According to r²SCAN, ZnSrAs₂O₇ (P2₁/c, no. 14) has an electrons per atom (filled shells, O 2p) of 5.1 and a band centre from the valence band top (filled shells, O 2p) of -2.32 eV. At the r²SCAN level, Zn₂OSe (I-42d, no. 122) (absolute temperature 300 K) shows a frequency below which heat is carried in 100 nm grains (50%) of 61 cm-1 and a frequency below which heat is carried in 100 nm grains (90%) of 154 cm-1. At the r2SCAN+U and HSE06 level, Mn₄CaSi₅O₁₅ (P-1, no. 2) shows a highest polar longitudinal frequency of 1128 cm-1. At the HSE06 level, Fe₂Cs₆O₅ (Cm, no. 8) shows a sizes of the largest moments within atomic spheres (Fe) of 3.25 μB and a sizes of the largest moments within atomic spheres (O) of 0.14 μB. At the r2SCAN+U level, FeSr₃NaO₆ (R-3c, no. 167) shows an electrons per atom (filled shells, Fe 3d) of 5.6, a band centre from the valence band top (filled shells, Fe 3d) of -5.22 eV, an electrons per atom (filled shells, O 2p) of 5.1 and a band centre from the valence band top (filled shells, O 2p) of -1.63 eV. According to HSE03, CuNi₂Ru (P-6m2, no. 187) (+1% biaxial strain parallel to (11-20)) has a calculated band gap of 0.00 eV. At the r2SCAN + spin-orbit coupling level, holes in the valence band of Ba₃NF₃ (P2₁/m, no. 11) (remark: The undoped crystal's own electrons and holes change the coefficient by 10 μV/K or more up to 10¹⁸ per cm³ at 900 K, and the second set's often at heavier doping and lower temperature too. Those values hang on the gap, and on giving electrons and holes the same relaxation time. r2SCAN usually makes a gap too narrow. HSE06 gives these bands a gap of 2.27 eV) shows a Seebeck coefficient at 300 K (doping 1e+18 per cm³) of 723 μV/K, a Seebeck coefficient at 300 K (doping 1e+19 per cm³) of 525 μV/K, a Seebeck coefficient at 300 K (doping 1e+20 per cm³) of 327 μV/K and a Seebeck coefficient at 300 K (doping 1e+21 per cm³) of 138 μV/K. At the r2SCAN+U level, W₃PbLi₂O₁₂ (P2/c, no. 13) shows a formation energy of -2.08 eV per atom. According to r2SCAN+rVV10 with HSE06 band edges, a cubic Cu₃Au(111) contact on olivine-type BeAl₂O₄(100) (remark: this method failed a lab check: a barrier's change between two metals on one substrate) has an electron barrier of 5.41 eV and a hole barrier of 3.00 eV. At the r2SCAN + spin-orbit coupling level, GaCo₂Mg₃ (Fd-3m, no. 227) shows an orbital moments (spins along [1 −1 1], Co) of 0.073 μB and an orbital moments (spins along [110], Co) of 0.078 μB. According to HSE06 with r2SCAN's spin-orbit shift, a ZrNI/MoSe₂ van der Waals heterostructure has a calculated lower sheet's gap of 1.795 eV and a calculated upper sheet's gap of 1.168 eV. At the r²SCAN level, Co₃ScC (Pm-3m, no. 221) shows a mean spins with what they induce (Co) of 1.06 μB. At the PET-OMat-S (machine-learned potential) level, Zr5Al (Cmmm) (on the lattice of Zr5In) (remark: without LO-TO splitting) shows a highest zone-center phonon frequency of 218 cm⁻¹. According to r2SCAN with hybrid band edges, the amorphous NbO₁.₈₂N₀.₄₅–4H-SiC interface (remark: a learned potential made the glass) has a hole barrier of 1.32 eV. At the PBEsol level, AgCo₂Sc (P4/mmm, no. 123) shows a net magnetic moment of 0.43 μB per atom. According to HSE06, the Ru_Nb defect in VNbO₅ (Pnma, no. 62) (site fraction 1/4) has a calculated widest gap near the Fermi level of 1.721 eV, a calculated gap between filled and empty levels of 1.721 eV, a net spin moment of the cell of 3 μB and a largest spin moment on one atom of 1.675 μB. At the HSE06 + spin-orbit coupling level, holes in Ba2P7Cl (P21/m) shows a highest power factor over relaxation time (300 K) of 13 ×10¹⁰ W/(m K² s), a highest power factor over relaxation time (600 K) of 29 ×10¹⁰ W/(m K² s) and a highest power factor over relaxation time (900 K) of 37 ×10¹⁰ W/(m K² s). At the r²SCAN level, NaAlUO5 (C2/c) shows a volume of 14.2 Å³ per atom. According to r2SCAN+rVV10 with HSE06 band edges, a tetragonal AgAlSe₂(101)/antiferroelectric PbZrO₃(001) heterostructure has a valence offset (film less substrate) of 1.54 eV and a conduction offset (film less substrate) of 0.32 eV. According to PBEsol, Sn₆S₅Te (C2/m, no. 12) has a formation energy of -0.42 eV per atom. According to r2SCAN+rVV10, PtKCsP₂ (Cmcm, no. 63) has a field gradient Vzz (Cs) of -6.21 ×10²¹ V/m², a field gradient's asymmetry (Cs) of 0.15, a quadrupole coupling size (Cs) of 0.515 MHz, a highest NQR line (Cs) of 0.110 MHz, a field gradient Vzz (K) of -2.26 ×10²¹ V/m² and a field gradient's asymmetry (K) of 0.17. At the r2SCAN+rVV10 level, Ba7AuSb2O2 (I4/mmm) shows a states at Fermi level with spin-orbit coupling of 0.10 per eV per atom. According to r2SCAN+rVV10, ZnCd₂Se₃ (Imm2, no. 44) has an electron density of states mass of 0.11 m_e, an effective density of conduction states at 300 K of 8.6e+17 per cm³, a distance to the next conduction band of 2.60 eV, a hole mass of 0.65 m_e, a hole density of states mass of 1.0 m_e and an effective density of valence states at 300 K of 2.6e+19 per cm³. At the r²SCAN level, SrPtPoO6 (P312) shows a formation energy of -1.36 eV per atom.